| crystal | space group | case | observed | functional | remark | result |
|---|---|---|---|---|---|---|
| a-SiO₂ | - | vanadium on the Si site, site-to-site average | - | hybrid DFT (HSE06) | this method missed its lab check; a learned potential made the glass; HSE06 spreads holes too much in silica | vertical level above valence band (charge +1 to 0) 3.83 eV; vertical level below conduction band (charge +1 to 0) 3.66 eV; vertical level above valence band (charge 0 to +1) 1.28 eV; vertical level below conduction band (charge 0 to +1) 6.21 eV; vertical level above valence band (charge 0 to -1) 6.12 eV; vertical level below conduction band (charge 0 to -1) 1.37 eV |
| NbCrCa₂O₆ | I4/m, #87 | - | - | r2SCAN+U | - | energy above hull 27 meV/atom; density 4.62 g/cm³ |
| In₂TeS₂ | I4₁md, #109 | (101)-oriented surface, terminated by a half-occupied layer of Te, with S beneath and, on the other side, terminated by a half-occupied layer of Te, with In beneath | - | r2SCAN+rVV10 | - | mean surface energy 0.62 J/m²; mean tensile surface stress averaged over directions -0.1 N/m |
| Sr₃Te₄O₁₁ | P1̄, #2 | p-type transport | - | r2SCAN + spin-orbit coupling | The holes are so heavy that they may hop rather than move in bands, which the calculation assumes | Seebeck coefficient at 900 K (doping 1e+18 per cm³) 771 μV/K; Seebeck coefficient at 900 K (doping 1e+19 per cm³) 572 μV/K; Seebeck coefficient at 900 K (doping 1e+20 per cm³) 373 μV/K; Seebeck coefficient at 900 K (doping 1e+21 per cm³) 166 μV/K |
| Ni₃Pt₂Co₂ | C2/m, #12 | +1.6% uniaxial strain parallel to [010] | - | DFT (r2SCAN) | - | density of states within about 0.2 eV of the Fermi level 0.807 states/eV per atom; spin polarisation near the Fermi level -65.08 %; largest spin moment on one atom 2.092 μB; energy relative to the unstrained cell 1.316 meV/atom; uniaxial stress, positive in tension 2.288 GPa |
| BaSn2Cl6 | C2/m | - | - | r2SCAN+rVV10 shifted to the HSE06 gap | - | refractive index at 589 nm (at 15° from a) 1.98; refractive index at 589 nm (at 39° from c) 2.04; refractive index at 589 nm (along b) 2.19 |
| AmK₂F₇ | C2/c, #15 | - | - | DFT (r2SCAN) | - | electron effective mass 40.00 electron masses |
| Ni₅GeO₈ | C2/m, #12 | - | - | r2SCAN+U | - | largest atomic moment 1.68 μB; magnetisation 0.00 T; lead of parallel spins over the best other order -35.3 meV per magnetic atom |
| BaSiSb₂ | I4̄2d, #122 | (101)-oriented surface | - | r2SCAN+rVV10 | - | surface energy 0.64 J/m² |
| Pd12In3Al | P4/mmm | - | - | DFT (r2SCAN) | - | shear modulus 40.9 GPa; Young's modulus 113 GPa; Poisson ratio 0.39; density 11 g/cm³; hydrostatic bulk modulus 165 GPa; universal anisotropy index 3.0 |
| Cd₂Mg₂KSb₃ | R3̄m, #166 | - | - | HISS | - | computed band gap 1.06 eV |
| Ca2FeAlO5 | Ima2 | - | Young's modulus = 125 GPa | DFT (r2SCAN) | - | shear modulus 72 GPa; Young's modulus 185 GPa |